{"formula": "SrAl12O19", "sg": "P63mc", "case": "at 600 K", "xc": "r2SCAN", "a-axis lattice thermal conductivity of a single 100 nm grain [W/m·K]": 4.2, "κ_L along b in a single 100 nm grain [W/m·K]": 4.2, "grain-interior phonon thermal conductivity parallel to c at 100 nm grain size [W/m·K]": 2.7}